| crystal | space group | system | method | result |
|---|---|---|---|---|
| KBiS2 | R-3m | - | GGA-PBEsol | lowest optical phonon at the zone centre (negative if imaginary) 72.14 cm⁻¹; mean linear thermal expansion coefficient at 300 K 18.84 10⁻⁶/K; thermal expansion coefficient across the c axis at 300 K 17.97 10⁻⁶/K; thermal expansion coefficient along the c axis at 300 K 20.57 10⁻⁶/K; mean Grüneisen parameter at 300 K 1.592; heat capacity at constant pressure at 300 K 97.96 J/(mol K) |
| BiS2Tl | R-3m | at p = 6 GPa | PET-OMAD-S (machine-learned potential) | lowest optical phonon at the zone centre (negative if imaginary) 59.00 cm⁻¹; mean linear thermal expansion coefficient at 300 K 13.10 10⁻⁶/K; mean Grüneisen parameter at 300 K 1.700; heat capacity at constant pressure at 300 K 97.16 J/(mol K); entropy at 298.15 K 163.84 J/(mol K) |
| Heusler ZrNi2In | Fm-3m | - | PET-OMAD-S (machine-learned potential) | lowest optical phonon at the zone centre (negative if imaginary) 109.4 cm⁻¹; mean linear thermal expansion coefficient at 300 K 13.53 10⁻⁶/K; mean Grüneisen parameter at 300 K 2.223; heat capacity at constant pressure at 300 K 98.28 J/(mol K); entropy at 298.15 K 147.72 J/(mol K) |
| CdS2Zn | P3m1 | - | GGA-PBEsol | lowest optical phonon at the zone centre (negative if imaginary) 54.04 cm⁻¹; mean linear thermal expansion coefficient at 300 K 5.340 10⁻⁶/K; thermal expansion coefficient across the c axis at 300 K 6.480 10⁻⁶/K; thermal expansion coefficient along the c axis at 300 K 3.059 10⁻⁶/K; mean Grüneisen parameter at 300 K 0.617; heat capacity at constant pressure at 300 K 91.84 J/(mol K) |